Simulation summary

hexagonal K<sub>2</sub>HgAs [P6<sub>3</sub>/mmc] by PET-MAD-S 1.6 (machine-learned potential) => unit-cell volume 251.9 Å³, number of atoms in the cell 8
WC-type MoP by GGA-PBE => unit-cell volume (Z = 1) 29.06 Å³
hexagonal Fe<sub>3</sub>Te [P6<sub>3</sub>/mmc] by r²SCAN => unit-cell volume 126.0 Å³, number of formula units Z 2
orthorhombic KCaClBr<sub>2</sub> [Cmcm] by GGA-PBEsol => conventional cell volume (Z = 4) 594.9 Å³
orthorhombic Ca<sub>2</sub>MgCdN<sub>2</sub>I<sub>2</sub> [Cmm2] by PET-OMat-S (machine-learned potential) => volume of the conventional unit cell 427.3 Å³, number of formula units Z 2
rhombohedral Ga<sub>3</sub>AlN<sub>4</sub> [R-3m] by GFN1-xTB (tight binding) => volume of the unit cell (hexagonal axes) 261.5 Å³, number of formula units Z 3
DyMg5 [P21/m] by GGA-PBE => unit cell volume (12 atoms) 292.9 Å³
monoclinic AsSO<sub>3</sub>F [P2<sub>1</sub>/m] by GGA-PBEsol (remark: doubtful) => conventional cell volume (Z = 2) 199.6 Å³, volume per atom 16.63 Å³
orthorhombic KRbZnSnTe<sub>4</sub> [I222] by r²SCAN => conventional cell volume (Z = 2) 559.1 Å³
orthorhombic GeBi<sub>2</sub>S<sub>2</sub>Te<sub>2</sub> [Imm2] by PET-OMat-S (machine-learned potential) => cell volume (Z = 2) 436.6 Å³
orthorhombic GaNb<sub>3</sub>N<sub>6</sub> [Amm2] by r²SCAN => cell volume V (Z = 2) 261.8 Å³
cubic CaMg<sub>3</sub>F<sub>8</sub> [Pm-3m] by revPBE => unit-cell volume 142.2 Å³, number of atoms in the cell 12
monoclinic Sr<sub>2</sub>P<sub>2</sub>O<sub>7</sub> [C2/m] by GGA-PBEsol => volume of the conventional unit cell (Z = 2) 321.7 Å³
Mn3RuC [P-4m2] by r²SCAN => conventional cell volume (Z = 1) 59.50 Å³, volume per atom 11.90 Å³
tetragonal Cu<sub>2</sub>Cd<sub>3</sub>Se<sub>4</sub> [P-4m2] by r2SCAN+rVV10 => unit cell volume (Z = 1) 217.3 Å³, volume per atom 24.14 Å³
Ti5Fe6Ga [Cmmm] by r²SCAN => cell volume 298.3 Å³, number of atoms in the cell 24